First-principles data

r2SCAN+rVV10 predicts that orthorhombic La3AlS6 (space group Cmc2_1) has a switching barrier upper bound of 268 meV/atom, a polar well depth upper bound of 268 meV/atom, an ideal switching field upper bound of 194 MV/cm and a non-polar reference's energy above the crystal of 268 meV/atom.
r2SCAN+rVV10 gives orthorhombic K2S3 (space group Cmc2_1) a switching barrier upper bound of 229 meV/atom, a polar well depth upper bound of 109 meV/atom and a non-polar reference's energy above the crystal of 229 meV/atom.
DFT (r2SCAN) gives rhombohedral CaSc2ZrO6 (space group R3) a switching barrier upper bound of 156 meV/atom, a polar well depth upper bound of 71.2 meV/atom, an ideal switching field upper bound of 37.2 MV/cm and a non-polar reference's energy above the crystal of 156 meV/atom.
r2SCAN+U predicts that triclinic MgAl2VO6 (space group P1) has a switching barrier upper bound of 242 meV/atom.